First-principles data

r2SCAN meta-GGA gives CrVS3 (P21/m) an average Bader volume per Cr atom of 9.6 Å^3, an average Bader volume per V atom of 9.6 Å^3 and an average Bader volume per S atom of 22.7 Å^3.

r2SCAN+U+rVV10 predicts that Tl2MnCl4 (thallium manganese chloride) (P2_1/m) has an occupation n_6s per Tl atom of 2.0, an occupied Tl 6s band centre relative to the VBM of -3.16 eV, an occupation n_6p per Tl atom of 0.7, an occupation n_3d per Mn atom of 5.2, an occupied Mn 3d band centre relative to the VBM of -2.48 eV and an occupation n_3p per Cl atom of 5.5.

r2SCAN+rVV10 with HSE06 band edges predicts that LiO(10-10) grown on MgO(100) has a valence band offset (film relative to the substrate) of 0.688 eV and a conduction band offset (film relative to the substrate) of -1.64 eV.

r2SCAN meta-GGA gives Y8As3PSe4 (R-3m) a width of the photon-energy range with hyperbolic dispersion of 0.00 eV and a mean interband ε″ (800–2500 nm) of 3.6.

r2SCAN meta-GGA gives La2Ba2Si4O13 (P-1) an average volume per atom of 14 Å³/atom.

HSE06 hybrid DFT gives La8P3NS3 (R-3m) a D(E) averaged from about 0.4 eV below to about 0.4 eV above EF of 0.527 states/eV per atom.

DFT-LDA gives the neutral point defect F(i) in Zn5CdSeTe5 (P3m1) (36-atom cell, μi = μi(pure element)) (remark: doubtful: it includes the strain energy of another functional's geometry) a ΔEf of -2.1 eV.

r2SCAN meta-GGA predicts that Sr2CuGa3Sn4 (P-4m2) has a Bader partial charge averaged over Sr sites of 1.42 e, a Bader partial charge averaged over Cu sites of -0.37 e, a Bader partial charge averaged over Ga sites of -0.28 e and a Bader partial charge averaged over Sn sites of -0.41 e.